Y₄Sc₂C₃ (space group C2/m, no. 12) / optPBE-vdW / ΔHf -0.45 eV per atom
Ba₂TiPbO₆ (space group Amm2, no. 38) / HSE06 / ΔHf -2.50 eV per atom
HfSb (space group R3m, no. 160) / PBEsol / ΔHf -0.43 eV per atom
Ca₂BiSbO₆ (space group R3̄, no. 148) / r2SCAN / ΔHf -2.22 eV per atom
Al5Ga3Sb4As4 (space group Cm) / LDA (remark: doubtful: it includes the strain energy of another functional's geometry) / ΔHf -0.09 eV per atom
Pt3Zn (space group Cmmm) / HSE06 / ΔHf -0.43 eV per atom
PtPd5 (space group C2/m) / HSE06 (remark: doubtful: it includes the strain energy of another functional's geometry) / ΔHf -0.01 eV per atom
BaMg₃In₃ (space group Pmmn, no. 59) / r2SCAN / ΔHf -0.36 eV per atom
RbCu₄Cl₇ (space group Pmn2₁, no. 31) / r²SCAN+U+rVV10 / ΔHf -0.99 eV per atom
Mg3BN3 (space group P63cm) / r2SCAN / ΔHf -1.04 eV per atom
Ba₂AgIn₃Al₄ (space group P4̄m2, no. 115) / r2SCAN / ΔHf -0.34 eV per atom
C13H15Cl2NO2 (space group P-1) / r²SCAN+rVV10 / ΔHf -0.25 eV per atom
Cu2Ge4Sb5As (space group Cm) / r2SCAN / ΔHf 0.05 eV per atom
NaInGa₂Br₈ (space group P3̄, no. 147) / r²SCAN+rVV10 / ΔHf -1.06 eV per atom
YMg₅Pd₃Zn₃ (space group Imm2, no. 44) / SOGGA / ΔHf -0.38 eV per atom
LaTa₂O₅N (space group P2₁, no. 4) / r2SCAN / ΔHf -3.05 eV per atom
CdZn₃SiO₆ (space group R3m, no. 160) / SevenNet-l3i5 (machine-learned potential) / ΔHf -1.35 eV per atom
CdAlSbS (space group R3m, no. 160) / LDA (remark: doubtful: it includes the strain energy of another functional's geometry) / ΔHf -0.45 eV per atom
Si2As2O (space group Cmc21) / LAK / ΔHf -0.73 eV per atom
Mg₂Al₂Po₅ (space group P3̄m1, no. 164) / r2SCAN / ΔHf -0.48 eV per atom
Cm3O (space group P-3m1) / r2SCAN / ΔHf -1.38 eV per atom
CsKBe₂Br₆ (space group Cm, no. 8) / LDA (remark: doubtful: it relaxed to a cell whose proportions differ from the given one's by over 8%) / ΔHf -1.63 eV per atom
K₂Li₂PuO₄ (space group C2/m, no. 12) / r2SCAN / ΔHf -2.35 eV per atom
PtTe₅ (space group C2/m, no. 12) / r²SCAN+rVV10 / ΔHf -0.15 eV per atom
CrMoB (space group P4/mbm, no. 127), m/n superlattice, m = 1, n = 1 / HSE06 / ΔHf 0.02 eV per atom
Mg₃Zn₃SeTe₅ (space group P3m1, no. 156) / PET-MAD-S 1.6 (machine-learned potential) / ΔHf -0.84 eV per atom
Sr₃PbNiO₆ (space group R3̄c, no. 167) / r²SCAN+U / ΔHf -2.29 eV per atom
Ce₂AgAuGe₂ (space group P3m1, no. 156), m/n superlattice, m = 1, n = 1 / PBEsol / ΔHf -0.61 eV per atom
LaRh2B2C (space group I4/mmm) / r2SCAN / ΔHf -0.65 eV per atom
In₄SnTe₅ (space group I4/mmm, no. 139) / r²SCAN+rVV10 / ΔHf -0.36 eV per atom
Ag₂CuRhO₄ (space group P2/m, no. 10) / r2SCAN / ΔHf -0.64 eV per atom
Ta4CN3 (space group P2/m) / BLYP / ΔHf -1.06 eV per atom